Computed values

* Au (gold) (space group R-3m, No. 166): vdW-DF3-opt2 volume of the conventional unit cell (hexagonal axes) 157.4 Å³, number of atoms in the cell 9
* Cd2HgSe3 (space group P3m1, No. 156): PET-OMAD-S (machine-learned potential) volume of the unit cell 170.2 Å³, number of formula units Z 1, volume per atom 28.36 Å³
* ZnV2O6 (zinc metavanadate) (space group Amm2, No. 38): SOGGA cell volume 266.8 Å³, number of formula units Z 2
* Pb2SnS3 (space group Immm, No. 71): r2SCAN+rVV10 unit cell volume 306.6 Å³, number of atoms in the cell 12
* BaPbZr2O6 (space group Imm2, No. 44): PBEsol conventional cell volume (Z = 2) 290.8 Å³
* GaSbO4 (gallium antimonate) (space group Cmmm, No. 65): r2SCAN+rVV10 unit cell volume 128.3 Å³, number of formula units Z 2
* Rb2NbBr2I4 (space group C2/m, No. 12): PBEsol unit cell volume 662.4 Å³, number of atoms in the cell 18, volume per atom 36.80 Å³
* Mg2PbHg4Se7 (space group R3m, No. 160): PET-OMat-S (machine-learned potential) volume of the unit cell (hexagonal axes) 1298 Å³, number of atoms in the cell 42, volume per atom 30.90 Å³
* Sc2Ru3Fe3C2 (space group P-4m2, No. 115): PET-OMat-S (machine-learned potential) unit cell volume (Z = 1) 125.0 Å³
* LaYGeN2O2 (space group P3m1, No. 156): r2SCAN cell volume 118.9 Å³, number of formula units Z 1
* MgIn2Te4 (magnesium indium telluride) (space group I-4, No. 82): r2SCAN+rVV10 unit cell volume 492.5 Å³, number of atoms in the cell 14
* LaAu8Zn4 (space group I4/mmm, No. 139): r2SCAN unit cell volume 462.3 Å³, number of atoms in the cell 26
* Pb2Hg3SeTe4 (space group Imm2, No. 44): r2SCAN unit cell volume 738.6 Å³, number of formula units Z 2
* GeNbO (space group P21/c, No. 14): r2SCAN cell volume 861.0 Å³, number of formula units Z 20
* BaHfAs2O8 (space group C2/m, No. 12): MACE-MPA-0 (machine-learned potential) conventional cell volume (Z = 2) 401.3 Å³
* HgSe (space group Pmmn): PBEsol unit cell volume (12 atoms) 377.8 Å³
* Mg2RhSn (space group P63/mmc, No. 194): r2SCAN conventional cell volume (8 atoms) 153.4 Å³
* BaPdBiO6 (space group P312, No. 149): PBEsol unit cell volume 144.4 Å³, number of formula units Z 1, volume per atom 16.05 Å³
* Cd2InPN4 (space group Pmn21, No. 31): HSE06 cell volume V 213.1 Å³, number of formula units Z 2, volume per atom 13.32 Å³
* SrMgF4 (strontium magnesium fluoride) (space group P21, No. 4): HSEsol volume of the unit cell (72 atoms) 932.4 Å³
* Pb2CrWO6 (space group Fm-3m, No. 225): CHGNet 0.3.0 (machine-learned potential) volume of the unit cell 520.5 Å³, number of atoms in the cell 40, volume per atom 13.01 Å³
* NbMo2SSe5 (space group Cm, No. 8): GFN1-xTB (tight binding) unit cell volume 331.6 Å³, number of formula units Z 2
* Ca6NiRhCu2 (space group Pm, No. 6): r2SCAN unit-cell volume 250.2 Å³, number of atoms in the cell 10
* InGaAsSb (space group R3m): PET-MAD-S 1.6 (machine-learned potential) conventional cell volume (hexagonal axes, 12 atoms) 343.7 Å³, volume per atom 28.64 Å³